Calculated properties

r²SCAN run on Sr4Tc5O15 [P4/m] finished: volume per atom = 12.5 A^3/atom